Boltzmann equation in PET-OMat, on a structure that the potential relaxed and DFT didn't predicts that rhombohedral Mg$_4$NiO$_5$ (magnesium nickel oxide) in R$\bar{3}$m (temperature: 300) (remark: without scattering by spins) has a κ$_{lat}$ along the b axis at 300 K from the phonon Boltzmann equation with a machine-learned potential of 22.71 W/m·K and a lattice thermal conductivity κ$_L$ in the c direction at 300 K from the phonon BTE with a machine learning interatomic potential of 12.59 W/m·K.